When Ti3MoWAl in I4/mmm is calculated with PET-OMat-S (machine-learned potential), the conventional cell volume is 388.1 Å³ and the number of atoms in the cell is 24.
When CuAgSb2Se4 in Pmn2_1 is calculated with r²SCAN, the cell volume (16 atoms) is 409.5 Å³ and the volume per atom is 25.59 Å³.